Calculated properties

| crystal | symmetry | method | result |
|---|---|---|---|
| SrIrO<sub>3</sub> | #167 | r2SCAN meta-GGA | mean Bader basin volume (Sr) 15.1 Å³; mean Bader basin volume (Ir) 12.1 Å³; mean Bader basin volume (O) 11.4 Å³ |
| CoIr | Pmmn | r2SCAN meta-GGA | mean Bader basin volume (Co) 10.3 Å³; mean Bader basin volume (Ir) 15.3 Å³ |
| Nb3Ir5 | Cmmm | r2SCAN meta-GGA | mean Bader basin volume (Nb) 12.0 Å³; mean Bader basin volume (Ir) 17.5 Å³ |
| Rb<sub>3</sub>In<sub>3</sub>SnO<sub>8</sub> | #166 | r2SCAN meta-GGA | mean Bader basin volume (Rb) 22.9 Å³; mean Bader basin volume (In) 12.4 Å³; mean Bader basin volume (Sn) 10.4 Å³; mean Bader basin volume (O) 15.1 Å³ |
| Y<sub>4</sub>Rh<sub>3</sub>Ir | #123 | r2SCAN meta-GGA | mean Bader basin volume (Y) 14.3 Å³; mean Bader basin volume (Rh) 24.9 Å³; mean Bader basin volume (Ir) 27.7 Å³ |
| BePH | #12 | r2SCAN+rVV10 | mean Bader basin volume (Be) 2.2 Å³; mean Bader basin volume (P) 26.6 Å³; mean Bader basin volume (H) 9.3 Å³ |
| BaAlSi | #62 | r2SCAN meta-GGA | mean Bader basin volume (Ba) 29.0 Å³; mean Bader basin volume (Al) 16.6 Å³; mean Bader basin volume (Si) 37.4 Å³ |
| Sr2Pd5Ag5 | Pmmm | r2SCAN meta-GGA | mean Bader basin volume (Sr) 19.0 Å³; mean Bader basin volume (Pd) 21.0 Å³; mean Bader basin volume (Ag) 19.2 Å³ |
| La4Cu3Ge | Pmm2 | r2SCAN meta-GGA | mean Bader basin volume (La) 26.7 Å³; mean Bader basin volume (Cu) 23.5 Å³; mean Bader basin volume (Ge) 28.3 Å³ |
| SrNiPtAl<sub>5</sub> | #44 | r2SCAN meta-GGA | mean Bader basin volume (Sr) 18.8 Å³; mean Bader basin volume (Ni) 30.4 Å³; mean Bader basin volume (Pt) 38.4 Å³; mean Bader basin volume (Al) 11.6 Å³ |
| Fr2In2As2O | C2/m | r2SCAN+rVV10 | mean Bader basin volume (Fr) 40.6 Å³; mean Bader basin volume (In) 20.8 Å³; mean Bader basin volume (As) 35.8 Å³; mean Bader basin volume (O) 17.7 Å³ |
| CeEuAl3O7 | Cmm2 | r2SCAN+U | mean Bader basin volume (Ce) 18.3 Å³; mean Bader basin volume (Eu) 18.4 Å³; mean Bader basin volume (Al) 3.5 Å³; mean Bader basin volume (O) 16.3 Å³ |
| NaCuTiTeSe2 | P21/m | r2SCAN meta-GGA | mean Bader basin volume (Na) 9.9 Å³; mean Bader basin volume (Cu) 13.8 Å³; mean Bader basin volume (Ti) 10.2 Å³; mean Bader basin volume (Te) 37.2 Å³; mean Bader basin volume (Se) 31.4 Å³ |
| Zr<sub>2</sub>TaIr<sub>3</sub> | #71 | r2SCAN meta-GGA | mean Bader basin volume (Zr) 13.1 Å³; mean Bader basin volume (Ta) 12.2 Å³; mean Bader basin volume (Ir) 22.9 Å³ |
| Sc<sub>2</sub>Hf<sub>2</sub>Ag | #139 | r2SCAN meta-GGA | mean Bader basin volume (Sc) 13.6 Å³; mean Bader basin volume (Hf) 27.1 Å³; mean Bader basin volume (Ag) 27.2 Å³ |
| Sc2HfRu3 | P4/mmm | r2SCAN meta-GGA | mean Bader basin volume (Sc) 10.1 Å³; mean Bader basin volume (Hf) 12.7 Å³; mean Bader basin volume (Ru) 22.0 Å³ |